Compound & Space group & Functional & Result \\
\hline
B-type O$_3$Yb$_2$ & - & r2SCAN+rVV10 & cell volume V (30 atoms) 385.2 Å³ \\
CuNbO$_3$ & C2/m & PBEsol & unit-cell volume 547.3 Å³; number of formula units Z 8 \\
CHfSiV & R3m & PBEsol & unit-cell volume (hexagonal axes) 159.2 Å³; number of formula units Z 3; volume per atom 13.27 Å³ \\
TiTa5C4 & C2/m & r²SCAN & cell volume V 252.8 Å³; number of atoms in the cell 20 \\
CdS$_3$Zn$_2$ & Cc & HSE06 & unit cell volume (24 atoms) 519.5 Å³ \\
PdGe & P213 & SevenNet-0 (machine-learned potential) & volume of the unit cell 130.3 Å³; number of formula units Z 4 \\
ordered Hf$_{0.5}$Ti$_{1.5}$N & Amm2 & r²SCAN & unit cell volume 157.3 Å³; number of atoms in the cell 12 \\
In$_3$Li$_2$Sn$_3$ & P$\bar{3}$m1 & r²SCAN & unit cell volume (16 atoms) 446.1 Å³ \\
Y2Mn2GeSiC & Cm & r²SCAN & volume of the conventional unit cell (Z = 2) 236.0 Å³ \\
YTaO4 & Cmmm & WC & volume of the conventional unit cell (12 atoms) 157.5 Å³ \\
Cr$_2$Ni$_2$O$_7$ & P$\bar{3}$1m & r2SCAN+rVV10 & volume of the conventional unit cell (Z = 1) 142.6 Å³ \\
CMoNNb & P3m1 & r²SCAN & cell volume V (Z = 1) 43.07 Å³ \\
Co$_3$Mn$_3$Pd & R3 & PET-OMat-S (machine-learned potential) & cell volume V (hexagonal axes) 248.1 Å³; number of formula units Z 3 \\
InGa2AlAs4 & R3m & PBEsol & volume of the unit cell (hexagonal axes) 1155 Å³; number of atoms in the cell 48 \\
zinc-blende AlAs & - & PBE & conventional cell volume 188.4 Å³; number of formula units Z 4 \\
Pb$_2$S$_3$TeZn$_2$ & Pm & HSE06 & conventional cell volume 214.0 Å³; number of formula units Z 1; volume per atom 26.75 Å³ \\
AuPd$_2$Pt & P4/mmm & rMS-RPBEl & volume of the conventional unit cell 61.40 Å³; number of formula units Z 1 \\
Ru$_2$TiW & P4/mmm & PBE & conventional cell volume (Z = 1) 59.01 Å³; volume per atom 14.75 Å³ \\
Bi$_3$Ir$_5$Sb$_2$Zr$_5$ & Imm2 & r2SCAN+D4 & cell volume 649.5 Å³; number of formula units Z 2; volume per atom 21.65 Å³ \\
F$_4$In$_2$Sn & I4/mmm & LDA & cell volume V (14 atoms) 237.7 Å³ \\
SnHgS2 & P-1 & r²SCAN & unit cell volume 193.5 Å³; number of formula units Z 2; volume per atom 24.19 Å³ \\
AsAu$_3$Te$_4$ & I$\bar{4}$2m & HSE06 & unit cell volume 488.0 Å³; number of formula units Z 2 \\
GeTeS & P21/c & r2SCAN+rVV10 & volume of the conventional unit cell (Z = 16) 1397 Å³ \\
LuB12 & Fm-3m & r2SCAN-L & conventional cell volume 412.4 Å³; number of atoms in the cell 52 \\
Al$_6$CuNi$_5$ & Cmmm & MACE-MPA-0 (machine-learned potential) & conventional cell volume 291.3 Å³; number of formula units Z 2 \\
C$_2$Hf$_3$N & P$\bar{3}$m1 & MS-B86bl & volume of the unit cell 72.92 Å³; number of formula units Z 1; volume per atom 12.15 Å³ \\
LiCoTiSe3 & P21/m & r²SCAN & unit cell volume 250.1 Å³; number of formula units Z 2 \\
Al$_3$BN$_4$ & Pc & r²SCAN & unit cell volume 153.8 Å³; number of formula units Z 2; volume per atom 9.610 Å³ \\
Ni$_2$Si$_2$Ta & I4/mmm & LDA & volume of the conventional unit cell (Z = 2) 122.9 Å³ \\
MgSSeZn & Pm & PET-OMat-S (machine-learned potential) & conventional cell volume 187.1 Å³; number of formula units Z 2 \\
Tl4Al4P4Sb3As & P3m1 & PET-MAD-S 1.6 (machine-learned potential) & cell volume 437.1 Å³; number of formula units Z 1 \\
Fe$_4$Ni$_5$ & I4/mmm & r²SCAN & unit cell volume (Z = 2) 200.9 Å³ \\